First-principles data

Calculations on BaCaMg [I4mm] with DFT-r2SCAN yield an E_above_hull of 40 meV atom⁻¹, a cohesive energy (E_coh) of 1.97 eV atom⁻¹, a DOS at EF of 0.83 per eV per atom, an unenhanced Sommerfeld coefficient γ of 5.88 mJ/(mol K²) and a density of 2.63 g/cm3.
Calculations on Pd3AuSb8 [R-3] with DFT-r2SCAN yield an E_above_hull of 0.0 meV atom⁻¹, a cohesive energy (E_coh) of 3.29 eV atom⁻¹, a DOS at EF of 0.29 per eV per atom, an unenhanced Sommerfeld coefficient γ of 8.2 mJ/(mol K²), a density of 8.73 g/cm3 and a DFT+SOC formation energy of -0.282 eV atom⁻¹.
With DFT-r2SCAN, we obtain for Ca4Ag2O (calcium silver oxide) [I4/mmm] an E_above_hull of 97 meV atom⁻¹, a cohesive energy (E_coh) of 3.43 eV atom⁻¹, a DOS at EF of 0.29 per eV per atom, an unenhanced Sommerfeld coefficient γ of 4.76 mJ/(mol K²) and a density of 3.80 g/cm3.
Calculations on the Rh-Pt-Ag compound RhPtAg [P4/nmm] with DFT-r2SCAN yield an E_above_hull of 33 meV atom⁻¹, a cohesive energy (E_coh) of 4.69 eV atom⁻¹, a DOS at EF of 0.78 per eV per atom, an unenhanced Sommerfeld coefficient γ of 5.52 mJ/(mol K²), a density of 14.67 g/cm3 and a DFT+SOC formation energy of -0.017 eV atom⁻¹.
With DFT-r2SCAN, we obtain for Ti5NbAl6 [Immm] an E_above_hull of 0.0 meV atom⁻¹, a cohesive energy (E_coh) of 4.73 eV atom⁻¹, a DOS at EF of 0.57 per eV per atom, an unenhanced Sommerfeld coefficient γ of 16.1 mJ/(mol K²) and a density of 4.23 g/cm3.
With r²SCAN+rVV10, we obtain for Na2EuZnSb2 (sodium europium zinc antimonide) [Pmc21] an E_above_hull of 0.0 meV atom⁻¹, a cohesive energy (E_coh) of 2.72 eV atom⁻¹, a DOS at EF of 0.07 per eV per atom, an unenhanced Sommerfeld coefficient γ of 0.96 mJ/(mol K²), a density of 5.25 g/cm3 and a DFT+SOC formation energy of -0.731 eV atom⁻¹.
Calculations on the Y-Co-Zn compound Y2CoZn [P4/mmm] with DFT-r2SCAN yield an E_above_hull of 0.0 meV atom⁻¹, a cohesive energy (E_coh) of 3.87 eV atom⁻¹, a DOS at EF of 0.56 per eV per atom, an unenhanced Sommerfeld coefficient γ of 5.24 mJ/(mol K²) and a density of 5.92 g/cm3.
With DFT-r2SCAN, we obtain for Ti2CrAg [P4/mmm] an E_above_hull of 76 meV atom⁻¹, a cohesive energy (E_coh) of 3.89 eV atom⁻¹, a DOS at EF of 0.62 per eV per atom, an unenhanced Sommerfeld coefficient γ of 5.88 mJ/(mol K²) and a density of 6.60 g/cm3.
Calculations on PrRhIn [P-62m] with DFT-r2SCAN yield an E_above_hull of 7 meV atom⁻¹, a DOS at EF of 0.73 per eV per atom, an unenhanced Sommerfeld coefficient γ of 5.19 mJ/(mol K²) and a density of 8.72 g/cm3.
With DFT-r2SCAN, we obtain for the Sc-Rh-Al compound Sc4Rh5Al [P4/mmm] an E_above_hull of 33 meV atom⁻¹, a cohesive energy (E_coh) of 5.77 eV atom⁻¹, a DOS at EF of 0.23 per eV per atom, an unenhanced Sommerfeld coefficient γ of 5.5 mJ/(mol K²) and a density of 7.55 g/cm3.
With r²SCAN+rVV10, we obtain for ordered Hg0.75Cd0.25H [Immm] an E_above_hull of 145 meV atom⁻¹, a cohesive energy (E_coh) of 1.47 eV atom⁻¹, a DOS at EF of 0.17 per eV per atom, an unenhanced Sommerfeld coefficient γ of 0.82 mJ/(mol K²), a density of 6.89 g/cm3 and a DFT+SOC formation energy of 0.153 eV atom⁻¹.
With DFT-r2SCAN, we obtain for the Ca-Pd-Cu-Ga compound Ca2Pd3CuGa4 [P-4m2] an E_above_hull of 25 meV atom⁻¹, a cohesive energy (E_coh) of 3.82 eV atom⁻¹, a DOS at EF of 0.46 per eV per atom, an unenhanced Sommerfeld coefficient γ of 10.8 mJ/(mol K²) and a density of 6.62 g/cm3.
With DFT-r2SCAN, we obtain for the Zr-Co-Cu compound Zr2CoCu [P4/mmm] an E_above_hull of 39 meV atom⁻¹, a cohesive energy (E_coh) of 5.20 eV atom⁻¹, a DOS at EF of 0.69 per eV per atom, an unenhanced Sommerfeld coefficient γ of 6.52 mJ/(mol K²) and a density of 7.46 g/cm3.
Calculations on the Rh-Pd-Ga compound Rh4PdGa5 [P4/mmm] with DFT-r2SCAN yield an E_above_hull of 28 meV atom⁻¹, a cohesive energy (E_coh) of 4.69 eV atom⁻¹, a DOS at EF of 0.32 per eV per atom, an unenhanced Sommerfeld coefficient γ of 7.6 mJ/(mol K²) and a density of 10.46 g/cm3.
Calculations on the Zr-Co-Ga compound Zr2Co2Ga [C2/c] with DFT-r2SCAN yield an E_above_hull of 54 meV atom⁻¹, a cohesive energy (E_coh) of 5.13 eV atom⁻¹, a DOS at EF of 0.55 per eV per atom, an unenhanced Sommerfeld coefficient γ of 6.45 mJ/(mol K²) and a density of 7.70 g/cm3.
With DFT-r2SCAN, we obtain for the Mg-Pd compound Mg6Pd [Cmcm] an E_above_hull of 6 meV atom⁻¹, a cohesive energy (E_coh) of 2.29 eV atom⁻¹, a DOS at EF of 0.35 per eV per atom, an unenhanced Sommerfeld coefficient γ of 5.81 mJ/(mol K²) and a density of 2.89 g/cm3.